| Formula | Space group | Method | Result |
|---|---|---|---|
| KMgCuSe2 | P2/c, no. 13 | r²SCAN | cell volume (Z = 2) 263.9 Å³ |
| AgAlCl3Br | P1, no. 1 | GGA-PBEsol | volume of the unit cell (Z = 1) 175.0 Å³ |